When Cd2SeTe (P3m1) is calculated with PET-OMat-S (machine-learned potential), the unit cell volume is 132.3 Å³, the number of formula units Z is 1 and the volume per atom is 33.06 Å³.

When RhRbO2 (R-3m) is calculated with DFT-r2SCAN, the unit cell volume (hexagonal axes, Z = 3) is 162.8 Å³.

We ran DFT-PBE on Ir3Ta3Ge2Si (P-6) and found that its unit cell volume (9 atoms) is 140.3 Å³.

When Hg8Cd2Se3STe6 (Pm) is calculated with DFT-r2SCAN, the unit cell volume is 654.4 Å³, the number of atoms in the cell is 20 and the volume per atom is 32.72 Å³.

We ran DFT-r2SCAN on AlBe8CoFeSi (R3m) and found that its unit cell volume (hexagonal axes, Z = 3) is 303.8 Å³.

We ran DFT-HSE06 on ordered In1.5Ga0.5O3 (Ia-3) and found that its unit cell volume is 976.0 Å³ and its number of atoms in the cell is 80.

We ran DFT-HSE06 on Pt2Mg3In (Pn-3m) and found that its unit cell volume (Z = 2) is 248.9 Å³.

We ran DFT-PBE on InPbLi2 (Cmcm) and found that its unit cell volume (16 atoms) is 342.8 Å³ and its volume per atom is 21.42 Å³.

When Ga2PAs (R-3m) is calculated with DFT-PBEsol, the unit cell volume (hexagonal axes) is 517.6 Å³, the number of formula units Z is 6 and the volume per atom is 21.57 Å³.

When ZrHfCaBaO6 (I-4) is calculated with DFT-r2SCAN, the unit cell volume (20 atoms) is 276.1 Å³.

When HfPtSi (F-43m) is calculated with SevenNet-l3i5 (machine-learned potential), the unit cell volume is 226.9 Å³, the number of formula units Z is 4 and the volume per atom is 18.91 Å³.

When Fe2BaSi2O8 (P31m) is calculated with r2SCAN+U, the unit cell volume (Z = 1) is 201.2 Å³.

We ran WC on anti-ReO3-type trisodium nitride and found that its unit cell volume (4 atoms) is 104.6 Å³ and its volume per atom is 26.15 Å³.

We ran DFT-r2SCAN on YAuIn (P-62m) and found that its unit cell volume is 205.0 Å³ and its number of formula units Z is 3.

We ran MACE-MPA-0+D3(BJ) (machine-learned potential) on BiSbSe2Te (C2/m) and found that its unit cell volume (Z = 4) is 582.5 Å³.

When cadmium(II) selenide (CdSe) (P4_2/mnm) is calculated with r2SCAN0, the unit cell volume is 239.7 Å³ and the number of atoms in the cell is 8.

We ran DFT-r2SCAN on MgSiB4 (Pmmm) and found that its unit cell volume (Z = 1) is 53.58 Å³ and its volume per atom is 8.931 Å³.

When pyrophanite (manganese metatitanate) is calculated with PBE+D3 (remark: D3 may have made this false), the unit cell volume (hexagonal axes) is 327.6 Å³, the number of atoms in the cell is 30 and the volume per atom is 10.92 Å³.

When rutile VO2 (P42/mnm) is calculated with MACE-MPA-0 (machine-learned potential), the unit cell volume (Z = 2) is 62.04 Å³ and the volume per atom is 10.34 Å³.

We ran r2SCAN+U on TcMnBa2O6 (P-3m1) and found that its unit cell volume is 143.9 Å³ and its number of formula units Z is 1.

We ran DFT-r2SCAN on VPb2O2F5 (P-1) and found that its unit cell volume is 288.6 Å³, its number of atoms in the cell is 20 and its volume per atom is 14.43 Å³.

When AuCuSb4 (Fdd2) is calculated with DFT-r2SCAN, the unit cell volume (48 atoms) is 1189 Å³ and the volume per atom is 24.76 Å³.

When La2Ir4ZnSi3 (P-4m2) is calculated with DFT-r2SCAN, the unit cell volume is 177.6 Å³ and the number of formula units Z is 1.

We ran r2SCAN+rVV10 on Y6S11 (P2/c) and found that its unit cell volume is 719.1 Å³, its number of formula units Z is 2 and its volume per atom is 21.15 Å³.

When GaCo2Sr (P6_3/mmc) is calculated with DFT-r2SCAN, the unit cell volume is 162.6 Å³ and the number of formula units Z is 2.

When Hg2CdTe3 (Imm2) is calculated with MACE-MPA-0 (machine-learned potential), the unit cell volume (12 atoms) is 443.1 Å³ and the volume per atom is 36.93 Å³.

We ran DFT-r2SCAN on MoPt (Pmma) and found that its unit cell volume (4 atoms) is 60.84 Å³.

We ran r2SCAN+U on Ca3Co3Fe2O12 (Pm) and found that its unit cell volume (Z = 1) is 204.2 Å³.

We ran DFT-PBE on OsWGe (F-43m) and found that its unit cell volume (Z = 4) is 210.2 Å³.

When MnFeGa2 (P4/mmm) is calculated with DFT-r2SCAN, the unit cell volume (4 atoms) is 53.84 Å³ and the volume per atom is 13.46 Å³.

When WScN3 (R-3) is calculated with DFT-r2SCAN, the unit cell volume (hexagonal axes, 30 atoms) is 349.5 Å³.

We ran r2SCAN+rVV10 on NbW2MoTe8 (P-6m2) and found that its unit cell volume (Z = 1) is 313.0 Å³.